Simulation summary

Crystal	Symmetry	Functional	Result
GeIn2Se	I-42d	DFT-r2SCAN	volume of the conventional unit cell (Z = 4) 473.6 Å³; volume per atom 29.60 Å³
Al2N5Sc3	I-4m2	DFT-r2SCAN	volume of the unit cell 255.6 Å³; number of formula units Z 2
CePa2	P6/mmm	DFT-PBE	unit cell volume 76.23 Å³; number of formula units Z 1
Fe4Pd2Pt3	Fmm2	MACE-MPA-0 (machine-learned potential)	unit cell volume (36 atoms) 514.3 Å³
keatite O2Si	-	DFT-r2SCAN	unit cell volume 489.6 Å³; number of formula units Z 12
Ir7Rh	Fm-3m	MS2	unit cell volume 444.4 Å³; number of formula units Z 4; volume per atom 13.89 Å³
GeInSr2	Amm2	DFT-r2SCAN	cell volume V 259.8 Å³; number of formula units Z 2
Co4InU	F-43m	DFT-PBEsol	unit cell volume (24 atoms) 322.9 Å³